{"compound": "YPdGa", "space_group": "P-6m2", "method": "r²SCAN", "volume of the unit cell [Å³]": 60.54, "number of formula units Z": 1, "volume per atom [Å³]": 20.18}
{"compound": "NiAs-type ScTe", "method": "PET-MAD-S 1.6 (machine-learned potential)", "cell volume [Å³]": 103.1, "number of atoms in the cell": 4}
{"compound": "Ce2NbCo2", "space_group": "Immm", "method": "revTPSS", "unit cell volume [Å³]": 187.3, "number of formula units Z": 2}
{"compound": "zinc-blende TaC", "method": "GGA-PBE", "cell volume V [Å³]": 111.6, "number of atoms in the cell": 8, "volume per atom [Å³]": 13.95}
{"compound": "pyrolusite (MnO2)", "method": "PBE+D3(BJ)", "remark": "not the ground state", "unit-cell volume (Z = 2) [Å³]": 56.49, "volume per atom [Å³]": 9.414}
{"compound": "Ba3HfTi2O9", "space_group": "P-3m1", "method": "r²SCAN", "cell volume V [Å³]": 199.8, "number of atoms in the cell": 15}
{"compound": "TaWMo", "space_group": "Cmmm", "method": "PET-MAD-S 1.6 (machine-learned potential)", "unit cell volume [Å³]": 197.4, "number of atoms in the cell": 12}
{"compound": "Au6In5Bi", "space_group": "R32", "method": "HSE06", "unit cell volume (hexagonal axes) [Å³]": 828.8, "number of atoms in the cell": 36}
{"compound": "YScMg", "space_group": "Cmcm", "method": "r²SCAN", "unit-cell volume (12 atoms) [Å³]": 321.1}
{"compound": "FeCo6Pd2", "space_group": "C2/m", "method": "EAM (force field)", "unit cell volume (Z = 2) [Å³]": 219.4, "volume per atom [Å³]": 12.19}
{"compound": "CuWO3", "space_group": "Pm-3m", "method": "MACE-MPA-0 (machine-learned potential)", "unit cell volume [Å³]": 62.39, "number of atoms in the cell": 5, "volume per atom [Å³]": 12.48}
{"compound": "ZrAsTe", "space_group": "Immm", "method": "HSE06", "unit cell volume (12 atoms) [Å³]": 282.6, "volume per atom [Å³]": 23.55}
{"compound": "NbTaC2", "space_group": "P4/mmm", "method": "GGA-PBEsol", "unit cell volume [Å³]": 43.94, "number of formula units Z": 1, "volume per atom [Å³]": 10.98}
{"compound": "LaAs3", "space_group": "C2/m", "method": "r²SCAN", "unit cell volume [Å³]": 379.5, "number of atoms in the cell": 16}
{"compound": "Sr2CdMoO6", "space_group": "I4/m", "method": "r2SCAN+D3(BJ)", "cell volume V (Z = 2) [Å³]": 268.5}
{"compound": "Ga2Al2NP3", "space_group": "C2", "method": "HSE06", "unit cell volume [Å³]": 280.4, "number of formula units Z": 2, "volume per atom [Å³]": 17.53}
{"compound": "Hg2MgZnSe4", "space_group": "Ama2", "method": "HSE06", "conventional cell volume [Å³]": 863.5, "number of formula units Z": 4, "volume per atom [Å³]": 26.98}
{"compound": "B2AsN", "space_group": "P-4m2", "method": "GFN1-xTB (tight binding)", "cell volume (4 atoms) [Å³]": 38.25}
{"compound": "TiPd2", "space_group": "I4/mmm", "method": "r2SCAN+D3(BJ)-ATM", "cell volume (Z = 2) [Å³]": 90.59}
{"compound": "ScAg2Al", "space_group": "Fm-3m", "method": "GGA-PBEsol", "unit cell volume [Å³]": 276.0, "number of formula units Z": 4, "volume per atom [Å³]": 17.25}
{"compound": "3C-SiC", "space_group": "F-43m", "method": "r²SCAN", "conventional cell volume (Z = 4) [Å³]": 82.64, "volume per atom [Å³]": 10.33}
{"compound": "Sn", "space_group": "Pmma", "method": "r²SCAN", "cell volume (10 atoms) [Å³]": 374.9, "volume per atom [Å³]": 37.49}
{"compound": "ZrGeO4", "space_group": "I-4m2", "method": "rigid-ion Morse (force field)", "remark": "doubtful: it relaxed to a cell whose proportions differ from the given one's by over 8%", "unit cell volume [Å³]": 147.9, "number of atoms in the cell": 12}
{"compound": "Mg4Be3Si3O13", "space_group": "P-43n", "method": "r2SCAN+rVV10", "conventional cell volume (Z = 2) [Å³]": 499.1}